DFT results

NaCa3RuO6 (R-3c) by r2SCAN -> free path beyond which half of the heat is carried at 300 K by the Boltzmann equation in r2SCAN 23.4 nm, share of the heat-carrying phonons' scattering that is by four-phonon collisions at 300 K by the Boltzmann equation in r2SCAN 7.0 %